Calculated properties

r²SCAN run on amorphous Cu0.57Ta0.37Zr0.06 alloy (remark: a learned potential made the glass; the alloy has partly unmixed; this method failed its lab check) finished: total thermal conductivity at 100 K = 2.08 W/(m K), total thermal conductivity at 150 K = 2.94 W/(m K), total thermal conductivity at 200 K = 3.77 W/(m K), total thermal conductivity at 250 K = 4.57 W/(m K), total thermal conductivity at 400 K = 6.96 W/(m K), total thermal conductivity at 500 K = 8.57 W/(m K)
r²SCAN run on a-Ti0.55N0.25Si0.2 (remark: a learned potential made the glass; this method failed its lab check) finished: total thermal conductivity at 100 K = 1.56 W/(m K), total thermal conductivity at 150 K = 2.25 W/(m K), total thermal conductivity at 200 K = 2.87 W/(m K), total thermal conductivity at 250 K = 3.44 W/(m K), total thermal conductivity at 400 K = 5.13 W/(m K), total thermal conductivity at 500 K = 6.26 W/(m K)
r²SCAN run on amorphous W0.59Cu0.29Al0.12 alloy (remark: a learned potential made the glass; some cells are partly ordered; this method failed its lab check) finished: total thermal conductivity at 100 K = 1.93 W/(m K), total thermal conductivity at 150 K = 2.72 W/(m K), total thermal conductivity at 200 K = 3.47 W/(m K), total thermal conductivity at 250 K = 4.20 W/(m K), total thermal conductivity at 400 K = 6.36 W/(m K), total thermal conductivity at 500 K = 7.81 W/(m K)
r²SCAN run on amorphous Ti0.55Al0.27Nb0.18 alloy (remark: a learned potential made the glass; some cells are partly ordered; this method failed its lab check) finished: total thermal conductivity at 600 K = 8.88 W/(m K)
r²SCAN run on amorphous Cu64P23Ti13 (remark: a learned potential made the glass; the alloy has partly unmixed; this method failed its lab check) finished: total thermal conductivity at 600 K = 7.55 W/(m K)